Simulation summary

HSE06 gives Na₃SmTb₂S₆ (space group C2/m) (remark: 4f levels left out) a calculated energy gap of 3.15 eV.
HSE06 predicts that KAg₂InCl₆ (space group R3) has a calculated energy gap of 3.22 eV.
HSE06 gives the InGaBSb₃(1 0 0) surface (space group Imm2) (film 4.1 angstroms in thickness) a calculated energy gap of 0.87 eV.
HSE06 gives CuMg30AlO32 (space group P4/mmm) a calculated energy gap of 3.57 eV.